When B replacing C in 24R-SiC (Wyckoff site 3a, (x, y, z) = (0, 0, 0.24), atomic chemical potentials minimizing the defect formation energy) is calculated with r²SCAN with HSE06 band edges, the formation energy in the +1 charge state with the Fermi level at the valence band maximum is 1.56 eV, the formation energy in the 0 charge state with the Fermi level at the valence band maximum is 1.90 eV and the formation energy in the -1 charge state with the Fermi level at the valence band maximum is 2.90 eV.

When Sr on Ba's site in Ba3SrO4 (Cmmm) (site 4f at 0.25 0.25 0.5, in the growth that favours it most) is calculated with r²SCAN with HSE06 band edges (remark: Its formation energy is below zero at every Fermi level, so either the crystal takes up this defect in bulk, or a competing phase that would limit it isn't listed), the formation energy in the +2 charge state with the Fermi level at the valence band maximum is 0.11 eV, the formation energy in the +1 charge state with the Fermi level at the valence band maximum is -0.20 eV and the formation energy in the 0 charge state with the Fermi level at the valence band maximum is -0.15 eV.

We ran r²SCAN+rVV10 with HSE06 band edges on Tb on Zn's site in Zn4TeSe3 (P-43m) (in the growth that favours it most) and found that its formation energy in the +1 charge state with the Fermi level at the valence band maximum is 0.28 eV, its formation energy in the 0 charge state with the Fermi level at the valence band maximum is 2.38 eV and its formation energy in the -1 charge state with the Fermi level at the valence band maximum is 4.63 eV.

We ran r²SCAN with HSE06 band edges on La replacing Ca in monoclinic Ca4SiN4 (P21/c) (4e site, x = 0.05, y = 0.08, z = 0.38, in the growth limit that most favours the defect) and found that its formation energy in the +1 charge state with the Fermi level at the valence band maximum is -1.59 eV and its formation energy in the 0 charge state with the Fermi level at the valence band maximum is 0.83 eV.